DFT results

Formula, Space group, System, Theory, Remark, Result, expt.
Ge4Te3S, P2/c, -, r²SCAN+rVV10, -, volume 25.7 Å³ per atom, -
TbCuB5O10, Ibam, temp. 300 K, DFT (r2SCAN), -, frequency below which heat is carried (50%) 87 cm-1; frequency below which heat is carried (90%) 399 cm-1, -
Sr2CaO3, P-3m1, -, DFT (r2SCAN), -, calculated band gap 3.85 eV, -
Cd2OSe, I-42d, -, r²SCAN + spin-orbit coupling, "The undoped crystal's own electrons and holes change the coefficient by 10 μV/K or more up to 10¹⁸ per cm³ at 300 K, up to 10¹⁹ at 600 K and up to 10²⁰ at 900 K, and the second set's often at heavier doping and lower temperature too. Those values, of which some even have their sign reversed, hang on the gap, and on giving electrons and holes the same relaxation time. r2SCAN usually makes a gap too narrow. HSE06 gives these bands a gap of 0.81 eV", undoped conductivity over relaxation time (300 K) 0.010 ×10¹⁸ per Ω m s; undoped conductivity over relaxation time (600 K) 0.38 ×10¹⁸ per Ω m s; undoped conductivity over relaxation time (900 K) 1.5 ×10¹⁸ per Ω m s, -
sodalite-type Ca4Al6O13(100) on orthorhombic BaTiO3(100), -, -, r²SCAN+rVV10, -, work of separation 1.58 J/m²; shortest distance across 1.82 Å; interface dipole -1.38 eV, -
HfTi3Si2Ge2, Pm, uniaxial strain ε = +0.5% along [001], PET-MAD-S 1.6 (machine-learned potential), -, "energy relative to the unstrained cell 0.202 meV/atom; uniaxial stress, positive in tension 0.800 GPa", -
CaO2, Pa-3, -, r²SCAN+D3(BJ), -, lowest optical phonon at the zone centre (negative if imaginary) 118.9 cm⁻¹; mean electronic relative permittivity 3.031; long-wavelength refractive index (mean over directions) 1.741; birefringence (extraordinary less ordinary index) 0.000, "CaO2 (tetragonal, I4/mmm): refractive index 1.895 (at 589 nm)"
Ti4Pt4In2BiSb, I-4, -, B1WC, -, volume 19.6 Å³ per atom, -
TiZrGe2As2, P4mm, -, hybrid DFT (HSE06), -, lowest optical phonon at the zone centre (negative if imaginary) 100.9 cm⁻¹, -
SnPAsO6, P312, in the SnVAsO6 lattice, DFT (PBEsol), -, density of states within about 0.2 eV of the Fermi level 0.055 states/eV per atom, -
KPdPu2Se4, Cmcm, -, r²SCAN+rVV10, -, states at the Fermi level per eV per atom of its element (Pd 4d) 0.66; states at the Fermi level per eV per atom of its element (Pu 6d) 0.10; states at the Fermi level per eV per atom of its element (Pu 5f) 1.24; states at the Fermi level per eV per atom of its element (Se 4p) 0.19, -
In4NPAs2, P3m1, -, DFT (PBEsol), -, volume 24.0 Å³ per atom, -
GeNb2O6, R3m, -, DFT (r2SCAN), -, mean Bader basin volume (Ge) 20.0 Å³; mean Bader basin volume (Nb) 9.2 Å³; mean Bader basin volume (O) 14.0 Å³, -
RbAg2CuSe2, Pnnm, -, r²SCAN+rVV10 shifted to the HSE06 gap, -, refractive index at 589 nm (along a) 3.35; refractive index at 589 nm (along b) 3.02; refractive index at 589 nm (along c) 3.78, -
Tb3Si2S8I, C2/c, at 300 K, DFT (r2SCAN), -, lattice thermal conductivity within one 100 nm grain (a) 0.54 W/(m K); lattice thermal conductivity within one 100 nm grain (b) 0.68 W/(m K); lattice thermal conductivity within one 100 nm grain (c) 0.76 W/(m K), -
CrSnSe3, R-3, -, r²SCAN+rVV10, -, shear modulus 18.3 GPa; Young's modulus 47.6 GPa; Poisson ratio 0.30; density 5.67 g/cm³; hydrostatic bulk modulus 31.9 GPa; universal anisotropy index 5.4, -